Computed values

Zn2SiF8 in No. 12 was studied in DFT-r2SCAN, where its constant-volume heat capacity (Cv, 50 K) equals 34 J/(mol K), its constant-volume heat capacity (Cv, 100 K) equals 94 J/(mol K), its constant-volume heat capacity (Cv, 200 K) equals 174 J/(mol K), its constant-volume heat capacity (Cv, 298 K) equals 216 J/(mol K), its constant-volume heat capacity (Cv, 600 K) equals 256 J/(mol K) and its constant-volume heat capacity (Cv, 1000 K) equals 267 J/(mol K).
Within a learned potential, quasi-harmonic to first order, at constant pressure, without any electrons' part, on a structure that the potential relaxed and DFT didn't, IrRu15Si16 in No. 225 is found to have a MLIP-predicted specific heat at constant pressure at 300 K of 714 J/(mol K).
Pa2Se4I in No. 46 was studied in r²SCAN+rVV10, where its distance to the convex hull equals 42 meV/atom, its cohesive energy per atom equals 5.15 eV per atom, its DOS at EF equals 0.28 per eV per atom, its band-structure Sommerfeld coefficient γ_band equals 4.69 mJ/(mol K²), its theoretical density equals 7.31 g cm⁻³ and its formation energy E_f calculated with spin–orbit coupling (SOC) equals -1.448 eV per atom.
Within DFT-r2SCAN, Ni4HoB in No. 191 is found to have a distance to the convex hull of 0.0 meV/atom, a DOS at EF of 0.37 per eV per atom, a band-structure Sommerfeld coefficient γ_band of 5.22 mJ/(mol K²) and a theoretical density of 9.47 g cm⁻³.
LaCo4Ga8 in I4/mmm was studied in DFT-r2SCAN, where its distance to the convex hull equals 76 meV/atom, its cohesive energy per atom equals 3.77 eV per atom, its DOS at EF equals 0.52 per eV per atom, its band-structure Sommerfeld coefficient γ_band equals 15.9 mJ/(mol K²) and its theoretical density equals 7.97 g cm⁻³.
Within PBEsol+DMFT, Co2Zr2TiHfSi4 in No. 21 is found to have a Sommerfeld parameter γ of 46.54 mJ/(mol K²).
Within DFT-r2SCAN, PdCu2Tl3F9 in No. 164 is found to have a distance to the convex hull of 24 meV/atom, a cohesive energy per atom of 3.54 eV per atom, a DOS at EF of 0.19 per eV per atom, a band-structure Sommerfeld coefficient γ_band of 6.6 mJ/(mol K²), a theoretical density of 7.87 g cm⁻³ and a formation energy E_f calculated with spin–orbit coupling (SOC) of -1.769 eV per atom.
AuCoHf4 in No. 123 was studied in DFT-r2SCAN, where its distance to the convex hull equals 24 meV/atom, its cohesive energy per atom equals 5.94 eV per atom, its DOS at EF equals 0.65 per eV per atom, its band-structure Sommerfeld coefficient γ_band equals 9.18 mJ/(mol K²), its theoretical density equals 14.1 g cm⁻³ and its formation energy E_f calculated with spin–orbit coupling (SOC) equals -0.355 eV per atom.